DFT results

| Compound | Symmetry | System | Theory | Remark | V/N [Å³ per atom] |
|---|---|---|---|---|---|
| Cu10Si3 | P6_3/m, No. 176 | - | DFT (r2SCAN) | - | 12 |
| Ca3GeSe2S2 | Cmc2_1, No. 36 | - | r2SCAN+rVV10 | - | 24 |
| Zr3InN | Pm-3m | - | rVV10 | - | 19 |
| La6SiPb2 | Amm2, No. 38 | - | SevenNet-l3i5 (machine-learned potential) | doubtful | 33 |
| W2P3 | P-6m2 | - | vdW-DF | - | 17 |
| Sr2PdPt3Bi4 | P-4m2, No. 115 | - | r2SCAN+rVV10 | - | 25 |
| ScInS2 | P6_3/mmc, No. 194 | (0001) in-plane biaxial strain of -4.5% | r2SCANh | - | 21 |
| ErLa2O4Cl | P4/mmm, No. 123 | - | HSE12s | not the ground state | 18 |